LiPd2Al (I4/mmm) by r2SCAN => density 7.65 g/cm³, energy above competing phases -42 meV/atom, cohesive energy 4.15 eV/atom, states at Fermi level 0.27 per eV per atom
monoclinic Ga2S3 by r2SCAN => density 3.56 g/cm³, cohesive energy 3.72 eV/atom; vs experimental value: density = 3.7 g/cm³ (monoclinic, 298 K), cohesive energy = 3.92 eV per atom (heats of formation)
TlCuHfSe3 (Cmcm, #63) by r2SCAN+rVV10 => density 8.15 g/cm³, energy above competing phases -16 meV/atom, cohesive energy 4.54 eV/atom
LiCuHfSe3 (Cmc21) by r2SCAN => density 6.28 g/cm³, energy above competing phases 24 meV/atom, cohesive energy 4.41 eV/atom
TaNbS2 (P-6m2, #187) by r2SCAN => density 9.06 g/cm³, energy above competing phases 185 meV/atom, cohesive energy 6.02 eV/atom, states at Fermi level 0.62 per eV per atom
RbCrF4 (P4/mbm) by r2SCAN => density 3.98 g/cm³, cohesive energy 4.44 eV/atom
NaPt3Cd2H (P4/mmm, #123) by r2SCAN => density 13.25 g/cm³, energy above competing phases 149 meV/atom, cohesive energy 3.50 eV/atom, states at Fermi level 0.22 per eV per atom
LiAlS2 (I-42d, #122) by r2SCAN+rVV10 => density 2.08 g/cm³, energy above competing phases -77 meV/atom, cohesive energy 4.35 eV/atom
ScGaI6 (R3, #146) by r2SCAN+rVV10 => density 4.92 g/cm³, energy above competing phases 62 meV/atom, cohesive energy 2.92 eV/atom
Cs2SnI2Cl4 (I4/mmm, #139) by r2SCAN+rVV10 => density 4.14 g/cm³, energy above competing phases 19 meV/atom, cohesive energy 3.06 eV/atom
LiTlCuFeSe3 (Pma2, #28) by r2SCAN => density 5.84 g/cm³, cohesive energy 3.42 eV/atom
Tl3AuTeO5 (P-1, #2) by r2SCAN+rVV10 => density 9.86 g/cm³
SrTiN2 (P4/nmm, #129) by r2SCAN => density 4.68 g/cm³, energy above competing phases -136 meV/atom, cohesive energy 5.62 eV/atom
AuPd2AgSn2 (P-3m1) by PBEsol => density 11.87 g/cm³, mean distance to the nearest neighbour 2.731 Å, lattice constant a 4.647 Å, lattice constant c 5.647 Å, mean distance from the Ag site to its 6 nearest neighbours 2.953 Å
Li4H3Cl (Pm-3m, #221) by PBEsol => density 1.226 g/cm³, mean distance to the nearest neighbour 2.238 Å, lattice constant a 4.476 Å, mean distance from Cl to its 6 nearest neighbours 2.238 Å, mean distance from H to its 6 nearest neighbours 2.238 Å
Cs2Mn4SnSb2 (I4/mmm, #139) by r2SCAN+rVV10 => density 5.38 g/cm³, energy above competing phases 59 meV/atom, cohesive energy 3.04 eV/atom